Computed values

Ca1 La1 Pt1 (No. 216), neutral La vacancy, La-rich | DFT-r2SCAN | unrelaxed formation energy 2.18 eV | change of net moment 0.0 μB
β-trisilicon tetranitride, O-on-N substitution complexed with a N vacancy | PBE0 (remark: O_N–v_N(-2) has rearranged away from the named sites; the host may rearrange around O_N(-1)) | binding energy (positive if they attract) (O_N(-1) + v_N(-1) → O_N–v_N(-2)) 1.08 eV
Ga1 Gd3 O6 (No. 36) | DFT-r2SCAN | nearest neighbours (Ga–O) 1.84 Å | nearest neighbours (Gd–O) 2.23 Å
Bi2 S1 Y3 (No. 164) | r2SCAN+rVV10 | plasma frequency 3.12 eV | rms Fermi velocity 5.79 ×10⁵ m/s | resistivity times mean free path 29.9 ×10⁻¹⁶ Ω m² | lowest plasma frequency 2.24 eV | highest plasma frequency 3.48 eV | resistivity times mean free path along best axis 24.4 ×10⁻¹⁶ Ω m²